DFT results

[DFT-PBEsol] Ni3Si (I4/mmm), (100) surface, 8.7 Å film: density of states within about 0.2 eV of the Fermi level = 1.089 states/eV per atom
[SCAN] Hg2Cd2S3Te (P4mm): density of states within about 0.2 eV of the Fermi level = 0.157 states/eV per atom
[DFT-r2SCAN] MnTi2S4 (C2/m) (remark: doubtful): density of states within about 0.2 eV of the Fermi level = 0.294 states/eV per atom, spin polarisation near the Fermi level = -79.72 %, largest spin moment on one atom = 4.211 μB
[DFT-PBEsol] U2Co2Al (P4/mbm), (100) surface, 14.0 Å film: density of states within about 0.2 eV of the Fermi level = 1.757 states/eV per atom, spin polarisation near the Fermi level = 33.74 %, largest spin moment on one atom = 1.919 μB
[DFT-PBEsol] CoPt2Ni5 (I4/mmm), +1.5% uniaxial deformation along [001], cell otherwise fixed: density of states within about 0.2 eV of the Fermi level = 1.401 states/eV per atom, spin polarisation near the Fermi level = -68.96 %, largest spin moment on one atom = 1.869 μB, energy relative to the unstrained cell = 2.218 meV/atom, uniaxial stress, positive in tension = 4.095 GPa
[DFT-PBEsol] TiV4Cr (F-43m), lattice parameters set to TiV4W values: density of states within about 0.2 eV of the Fermi level = 1.636 states/eV per atom, spin polarisation near the Fermi level = -7.07 %, largest spin moment on one atom = 0.553 μB
[DFT-r2SCAN] Cd2PbSiSb4 (I-42m): density of states within about 0.2 eV of the Fermi level = 0.206 states/eV per atom
[DFT (LDA)] Co2AuSn4 (R-3m), at p = 10 GPa: density of states within about 0.2 eV of the Fermi level = 0.459 states/eV per atom